First-principles data

crystal & space group & theory & remark & result \\
\hline
CdMg2O3 & P2/m, No. 10 & WC & - & unit cell volume 131.2 Å³; number of formula units Z 2; volume per atom 10.93 Å³ \\
CdHgSe2 & Cm & HSE06 hybrid DFT & - & unit cell volume 467.7 Å³; number of atoms in the cell 16 \\
InV4SiC2 & P-6m2, No. 187 & HSE06 hybrid DFT & - & unit cell volume (Z = 1) 96.05 Å³ \\
NiO & I4/mmm & r2SCAN meta-GGA & not the ground state & unit cell volume 36.76 Å³; number of formula units Z 2 \\
ZnCsP & I4/mmm, No. 139 & HSE06 hybrid DFT & - & unit cell volume (24 atoms) 1038 Å³ \\
Sn4C2TeSe & P-6m2 & DFT (PBEsol) & - & unit cell volume (8 atoms) 158.7 Å³; volume per atom 19.84 Å³ \\
Tl2CaFe3F12 & C2/m & r²SCAN+U & - & unit cell volume (36 atoms) 600.5 Å³ \\
SrPt2Au3 & P6/mmm & r2SCAN meta-GGA & - & unit cell volume 121.5 Å³; number of formula units Z 1 \\
Sc4O4Te3 & Amm2 & r²SCAN+rVV10 & - & unit cell volume (22 atoms) 384.8 Å³ \\
In2GaSn2 & C2/m & r2SCAN meta-GGA & - & unit cell volume (Z = 2) 251.6 Å³; volume per atom 25.16 Å³ \\
Th3CoTe2 & Cmcm, No. 63 & r2SCAN meta-GGA & - & unit cell volume (Z = 4) 641.8 Å³; volume per atom 26.74 Å³ \\
antifluorite Rb2O & - & HSE06 hybrid DFT & - & unit cell volume 311.3 Å³; number of atoms in the cell 12 \\
Ta2Zr & I4/mmm, No. 139 & r2SCAN meta-GGA & - & unit cell volume 355.7 Å³; number of atoms in the cell 18; volume per atom 19.76 Å³ \\
orthorhombic Ba2SiO4 & - & HSE06 hybrid DFT & - & unit cell volume (Z = 4) 448.3 Å³; volume per atom 16.01 Å³ \\
GeTi3O8 & C2, No. 5 & DFT (PBEsol) & - & unit cell volume 561.4 Å³; number of atoms in the cell 24; volume per atom 23.39 Å³ \\
Sc2ZnS4 thiospinel & - & HSE06 hybrid DFT & - & unit cell volume (Z = 8) 1161 Å³; volume per atom 20.73 Å³ \\
W24N47Cl & P1, No. 1 & r²SCANh & - & unit cell volume (72 atoms) 1447 Å³; volume per atom 20.10 Å³ \\
AlMg & P4/mmm, No. 123 & PET-OMAD-S (machine-learned potential) & - & unit cell volume 37.62 Å³; number of formula units Z 1; volume per atom 18.81 Å³ \\
CrInTe3 & P21/m, No. 11 & r²SCAN+rVV10 & - & unit cell volume 291.7 Å³; number of atoms in the cell 10 \\
BiScZrLa2Sb & Imm2, No. 44 & r²SCAN+D3(BJ) & - & unit cell volume 344.9 Å³; number of atoms in the cell 12; volume per atom 28.74 Å³ \\
alpha-Al2BaGe2 & - & r²SCAN+rVV10 & - & unit cell volume (20 atoms) 477.0 Å³; volume per atom 23.85 Å³ \\
Mn2Co4In5Ga & I4/mmm & HSEsol & doubtful & unit cell volume 391.0 Å³; number of formula units Z 2; volume per atom 16.29 Å³ \\
AcKRb2Cl6 & P21/c, No. 14 & r²SCAN+rVV10 & - & unit cell volume (Z = 2) 691.6 Å³ \\
AlTl2NaF6 & Fm-3m, No. 225 & DFT (PBEsol) & - & unit cell volume (40 atoms) 573.4 Å³; volume per atom 14.34 Å³ \\
V2Pb3O8 & P21/c, No. 14 & r2SCAN meta-GGA & - & unit cell volume (Z = 2) 403.3 Å³; volume per atom 15.51 Å³ \\
YRa2AsO6 & Fm-3m, No. 225 & BEEF-vdW & - & unit cell volume 592.5 Å³; number of atoms in the cell 40; volume per atom 14.81 Å³ \\
WBiLuO6 & Pc, No. 7 & HSE06 hybrid DFT & - & unit cell volume 238.9 Å³; number of formula units Z 2; volume per atom 13.27 Å³ \\
ordered In0.75Al0.25Bi & R3m, No. 160 & HISS & - & unit cell volume (hexagonal axes) 863.5 Å³; number of atoms in the cell 24 \\
Sr3BaSb2O & I4mm, No. 107 & r2SCAN meta-GGA & - & unit cell volume 449.5 Å³; number of formula units Z 2 \\
Lu2YLaO6 & Pm, No. 6 & DFT (PBE) & - & unit cell volume (10 atoms) 141.7 Å³ \\
Ca6Sb5P & P31m, No. 157 & r2SCAN meta-GGA & - & unit cell volume 374.9 Å³; number of atoms in the cell 12; volume per atom 31.24 Å³ \\
tetragonal ThAs2 & - & BLYP & - & unit cell volume (Z = 2) 155.6 Å³ \\